First-principles data

BaGe₂S₅ [#227] | r²SCAN+rVV10 (remark: has imaginary modes; without LO-TO splitting) | highest zone-center phonon 468 cm⁻¹
GaZnZr₆ [#123] | r2SCAN | states at the Fermi level per eV per atom of its element (Zr 4d) 1.03 | states at the Fermi level per eV per atom of its element (Zn 3d) 0.018 | states at the Fermi level per eV per atom of its element (Ga 4s) 0.013 | states at the Fermi level per eV per atom of its element (Ga 4p) 0.15
Zr₃Na₄S₈ [#166] | r²SCAN shifted to the HSE06 gap | refractive index at long wavelengths 2.41 | electronic permittivity 5.82 | refractive index at 589 nm 2.82 | birefringence at long wavelengths 0.251 | birefringence at 589 nm 0.602 | onset of direct absorption at 1 per μm 2.09 eV
PbCo [#147] | r2SCAN (remark: the magnetic order is undecided) | magnetic moment 0.86 μB per atom
YErCl₃ [#12] | r²SCAN+rVV10 | formation energy -2.23 eV per atom
TiRu3O8 [Immm] | r2SCAN | states at the Fermi level 0.21 per eV per atom
PtCrTe4 [P2/m] | r²SCAN+rVV10 | layer thickness between outermost nuclei 3.21 Å | layer spacing in the crystal 5.60 Å | shortest contact between layers 3.57 Å
Ga₄Fe₉Sc₂Si₂ [#166] | r2SCAN | formation energy -0.33 eV per atom
K2SnAs2S6 [P-3], electrons | r²SCAN+SOC | Seebeck coefficient at 300 K (doping 1e+18 per cm³) -420 μV/K | Seebeck coefficient at 300 K (doping 1e+19 per cm³) -229 μV/K | Seebeck coefficient at 300 K (doping 1e+20 per cm³) -80 μV/K | Seebeck coefficient at 300 K (doping 1e+21 per cm³) -19 μV/K
perovskite InBiO₃ [#33], +1% (010) biaxial strain | PBEsol | lowest optical phonon at the zone centre (negative if imaginary) 62.21 cm⁻¹
Pb2US4 [Pbam] | r²SCAN+rVV10 | magnetisation 0.13 T
alpha-Al₂O₃ [#167], Ca_Al–Zn_Al pair | HSE06 (remark: the host may rearrange around Ca_Al–Zn_Al(+2)) | binding energy (positive if they attract) (Fermi level at the valence band's top) 0.47 eV
ordered Hf₀.₇₅Ti₀.₂₅As [#156], Ti-site vanadium, on 1 of 4 sublattice sites | r2SCAN | substitution energy 1.03 eV
CuNb₄Si [#124] | r²SCAN+rVV10 | elongation of the equilibrium shape 1 | flatness of the equilibrium shape 1.028 | share of the equilibrium shape on its main form of face 40 % | mean surface energy of the equilibrium shape 2.71 J/m² | formation energy of a 5 nm particle 0.046 eV per atom | sphericity of the equilibrium shape 0.98
Li2Pb3NpSe6 [C2/m] | r²SCAN+rVV10 | electron density of states mass 7.7 m_e | effective density of conduction states at 300 K 5.4e+20 per cm³ | distance to the next conduction band of its spin 0.00 eV | hole mass 0.63 m_e | hole density of states mass 0.83 m_e | effective density of valence states at 300 K 1.9e+19 per cm³
Fe₂Cs₇O₈ [#14] | r²SCAN+U | electron density of states mass 8.1 m_e | effective density of conduction states at 300 K 5.8e+20 per cm³ | distance to the next conduction band of its spin 0.00 eV | distance to the conduction bottom of the other spin 1.30 eV | hole mass 25 m_e | hole density of states mass 7.2 m_e